First-principles data

With GGA-PBE, we obtain for TmCoNi3B4 (Pmn21) an E_f of -0.47 eV atom⁻¹. With GGA-PBE, we obtain for LaYO3 (P3m1, trigonal) (1 + 1 superlattice) a volume of 15.2 Å³ per atom. With r²SCAN+rVV10, we obtain for CsY2CuSe4 (Cmcm, orthorhombic) a crystallographic density D_x of 5.33 g/cm³, an energy above the lowest-energy combination of other phases of -4 meV per atom and a cohesion energy of 4.81 eV atom⁻¹. With PET-MAD, harmonic (on a structure that the potential relaxed and DFT didn't), we obtain for ThScIn6 (Fm-3m) (element: Sc) a lowest zone-center optical phonon frequency (MLIP, imaginary shown as negative) of 49 cm^-1, an ω_max(Γ) (MLIP, no LO-TO splitting) of 162 cm^-1, a lowest phonon frequency at cell-doubling wavevectors from a machine-learning potential (negative if imaginary) of 41 cm^-1, an imaginary soft-mode frequency from an ML potential (most negative value, 0 if none) of 0 cm^-1, a MLIP maximum phonon frequency of 162 cm^-1 and an average phonon frequency from a machine-learning interatomic potential of 96 cm^-1. Calculations on SrPt2Ge2 (I4/mmm, tetragonal) with GGA-PBE yield a magnetic moment per atom of 0.00 μ_B/atom. Calculations on NbSbO4Cl2 (Pm, monoclinic) with r²SCAN+rVV10 yield an electron effective mass m* of 0.79 mₑ. With rev-vdW-DF2, we obtain for ThSbTe2 (Amm2, orthorhombic) a crystallographic density D_x of 8.14 g/cm³, an energy above the lowest-energy combination of other phases of 72 meV per atom and a DOS at E_F of 0.28 per eV per atom. With PW91, we obtain for rock-salt TaC (remark: doubtful) a near-Fermi-level density of states (DOS, window half-width ≈ 0.4 eV) of 0.303 states/eV per atom. Calculations on MoRe2B (Cmcm, orthorhombic) with r²SCAN yield a magnetic moment per atom of 0.00 μ_B/atom. As measured, CaCN2 (R-3m) has a formation enthalpy of -84 kcal/mol (298 K). With GGA-PBEsol, we obtain for CaCN2 (R-3m) an E_f of -0.93 eV atom⁻¹. Calculations on Zr3O4F4 (P-43m, cubic) with HSE yield a calculated band gap of 5.76 eV. With r²SCAN, we obtain for PbCuScS3 (P21/m, monoclinic) a crystallographic density D_x of 5.48 g/cm³, an energy above the lowest-energy combination of other phases of 12 meV per atom and a cohesion energy of 4.47 eV atom⁻¹.